DFT results

EuLaPd₄Si₄ (P4/mmm, #123) was studied in r²SCAN, where its La 5d PDOS at EF (states/eV/La atom) equals 0.74, its La 4f PDOS at EF (states/eV/La atom) equals 0.061, its Eu 5d PDOS at EF (states/eV/Eu atom) equals 0.70, its Eu 4f PDOS at EF (states/eV/Eu atom) equals 1.16, its Pd 4d PDOS at EF (states/eV/Pd atom) equals 0.36 and its Si 3p PDOS at EF (states/eV/Si atom) equals 0.44.